DFT results

We ran r²SCAN+rVV10 on Zn2TeSe (space group R3m) and found that its largest acousto-optic figure of merit for longitudinal sound is 7.57 10⁻¹⁵ s³/kg, its largest Brillouin figure n⁷p²/ρv is 25.1 10⁻⁹ m² s/kg, its change of the mean refractive index with pressure is -3.76 10⁻³ per GPa and its largest stress-optic coefficient is 25.7 per TPa.